Simulation summary

formula, functional, remark, result
I-42d CuAlTe2(110) on Pnma LaLuO3(001), r2SCAN+rVV10, -, separation work 1.40 J/m²; minimum interfacial distance 1.75 angstrom; interface dipole barrier 1.47 eV
AgAlTe2(110) with a ZnWO4(110) overlayer, r2SCAN+rVV10, -, separation work 0.592 J/m²; minimum interfacial distance 1.80 angstrom; interface dipole barrier 0.152 eV
WN(10-10) with a Co2FeGa(100) overlayer, r2SCAN+rVV10, -, separation work 3.84 J/m²; minimum interfacial distance 2.04 angstrom; Φ(Co2FeGa) − Φ(WN) -0.846 eV
TlInSe2(100) with a Bi4O7(010) overlayer, r2SCAN+rVV10, -, separation work 0.270 J/m²; minimum interfacial distance 3.26 angstrom; interface dipole barrier -0.898 eV
MgCu2(111) with a Sn(110) overlayer, r2SCAN+rVV10, -, separation work 2.24 J/m²; minimum interfacial distance 2.57 angstrom; Φ(Sn) − Φ(MgCu2) -0.0351 eV
PbS(100) with a cubic GaN(110) overlayer, r2SCAN+rVV10, -, separation work 0.87 J/m²; minimum interfacial distance 2.30 angstrom; interface dipole barrier 0.89 eV
BaO2H2(001) with a Zn2V2O7(110) overlayer, r2SCAN+rVV10, -, separation work 1.13 J/m²; minimum interfacial distance 1.83 angstrom; interface dipole barrier 2.08 eV
NbN(001)–Ru(0001) interface, r2SCAN+rVV10, -, ideal work of separation (W_sep) 3.44 J/m²; adhesion work (no more than twice the surface energy of the metal) 3.44 J/m²; contact angle 87 degrees; interface distance d_int 2.17 angstrom
"ScPt3(111) with a TiGe2(010) overlayer, coincidence cell 2", r2SCAN+rVV10, -, separation work 3.20 J/m²; minimum interfacial distance 2.38 angstrom; Φ(TiGe2) − Φ(ScPt3) -0.240 eV
W2C(010) with a Mg(10-10) overlayer, r2SCAN+rVV10, -, separation work 3.24 J/m²; minimum interfacial distance 2.09 angstrom
LaZn(111) with a Rh(111) overlayer, r2SCAN+rVV10, -, separation work 3.86 J/m²; minimum interfacial distance 2.51 angstrom; Φ(Rh) − Φ(LaZn) 1.83 eV
CuBr(110) with an InN(11-20) overlayer, r2SCAN+rVV10, -, separation work 0.90 J/m²; minimum interfacial distance 1.84 angstrom; interface dipole barrier -0.56 eV
Pm-3n Mo3Ge(100) on P6/mmm TiB2(10-12), r2SCAN+rVV10, -, separation work 4.30 J/m²; minimum interfacial distance 2.17 angstrom; Φ(Mo3Ge) − Φ(TiB2) 0.599 eV
GaS(0001) with a TiSe2(0001) overlayer, r2SCAN+rVV10, this method failed a lab check: work of separation, separation work 0.292 J/m²
P63/mmc Ti2AlC(0001) on I-42d ZnSnP2(110), r2SCAN+rVV10, this method failed a lab check: work of separation, separation work 3.35 J/m²
TbMg(100) with a Cu(100) overlayer, r2SCAN+rVV10, -, separation work 2.71 J/m²; minimum interfacial distance 2.59 angstrom; Φ(Cu) − Φ(TbMg) 1.66 eV